Calculated properties

Q: What does DFT (r2SCAN) give for La3Ni2B2N3 in I4/mmm?
A: The shear modulus is 71.6 GPa, the Young's modulus is 186 GPa, the Poisson ratio is 0.30, the density is 7.06 g/cm³, the hydrostatic bulk modulus is 152 GPa and the universal anisotropy index is 0.02.
Experiment gives it a density of 6.942 g/cm³ (tetragonal, calculated from X-ray cell).

Task: estimate the r²SCAN+rVV10 with HSE06 band edges result for Se vacancy in CdZnSe2 in P3m1 (site 1b at 1/3 2/3 0.85) (remark: further charges may be stable).
Answer: transition level above valence band (+2/0) 0.36 eV and transition level below conduction band (+2/0) 1.40 eV

Q: What does r²SCAN+rVV10 give for melt-quenched amorphous Ge0.33As0.27Te0.22Se0.18 (remark: a learned potential made the glass)?
A: The density is 5.072 g/cm³, the Young's modulus is 29.447 GPa, the mean coordination is 2.929, the mean bond length is 2.532 Å and the formation energy is 0.010 eV/atom.

Q: What does DFT (r2SCAN) give for NbOsP in F-43m?
A: The hole mass (harmonic mean over directions) is 0.488 m_e.

Task: estimate the DFT (r2SCAN) result for the (11-20) face of Cs2BaI4 in R-3.
Answer: surface ionization energy 5.39 eV

Task: estimate the M06-HF result for Al2NP in Pmc2_1.
Answer: calculated smallest direct gap 6.177 eV

Task: estimate the DFT (r2SCAN) result for CsKGeCl6 in F-43m (remark: without LO-TO splitting).
Answer: highest zone-center phonon frequency 305 cm-1

Task: estimate the DFT (r2SCAN) result for Sr2PdGa5 in Cmcm.
Answer: unscreened plasma energy of free electrons 3.04 eV, least unscreened plasma energy over polarisations 2.13 eV, lowest plasmon 12.17 eV, plasmonic quality −ε1/ε2 at 633 nm 0.10, sunlight absorbed by an opaque piece 38 % and daylight through a 10 nm film 21 %

Q: What does r²SCAN+rVV10 give for melt-quenched amorphous Sb0.22Te0.32Se0.24S0.22 (remark: a learned potential made the glass; its conductivities tend to be high)?
A: The Cahill-Pohl minimum thermal conductivity at 300 K is 0.26 W/(m K), the Cahill-Pohl minimum thermal conductivity at high temperature is 0.27 W/(m K), the longitudinal speed of sound is 2.30 km/s and the transverse speed of sound is 1.24 km/s.

Task: estimate the r²SCAN+rVV10 result for BaPd2As in I4_1/amd.
Answer: elastic constant (C11) 115 GPa, elastic constant (C12) 29.2 GPa, elastic constant (C13) 51.0 GPa, elastic constant (C33) 179 GPa, elastic constant (C44) 6.7 GPa and elastic constant (C66) 10.8 GPa

Task: estimate the DFT (r2SCAN) result for La3InS6 in P2_12_12.
Answer: isochoric specific heat at 298 K 0.322 J/(g K)

Task: estimate the DFT (r2SCAN) result for Mg3RuPd2Ga3 in P-62m.
Answer: reflectance (450 nm) 55 %, reflectance (550 nm) 57 %, reflectance (633 nm) 61 % and reflectance (650 nm) 62 %

Q: What does r²SCAN + SOC give for mobile electrons in hexagonal Na3Sb in P6_3/mmc?
A: The Seebeck coefficient at 900 K (doping 1e+18 per cm³) is -375 μV/K, the Seebeck coefficient at 900 K (doping 1e+19 per cm³) is -197 μV/K and the Seebeck coefficient at 900 K (doping 1e+20 per cm³) is -86 μV/K.

Task: estimate the DFT (LDA) result for InAlS3 in R3c.
Answer: mean electron effective mass 0.14 m_e

Task: estimate the DFT (r2SCAN) result for Cu2GaSe2S in Cc.
Answer: resistivity times mean free path along worst axis 31.7 ×10⁻¹⁶ Ω m²

Task: estimate the DFT (r2SCAN) result for RbLiAmO3 in Cmcm.
Answer: net magnetic moment 0.83 μB/atom